Pt3RhTe6 (R3m) was studied in r2SCAN+rVV10, where its net magnetic moment equals 0.00 μB per formula unit.
Au2Ti (I4/mmm) was studied in LDA, where its net magnetic moment equals 0.00 μB per formula unit.
O6Pb3W (R3) was studied in PBE, where its net magnetic moment equals 0.00 μB per formula unit.
Within r2SCAN, OSc3 (R-3m) (remark: the magnetic order is undecided) is found to have a net magnetic moment of 0.81 μB per formula unit.